First-principles data

Crystal	Symmetry	Functional	Cell volume (16 atoms) [Å³]
Ti7Pb	I4/mmm, #139	DFT-r2SCAN	288.4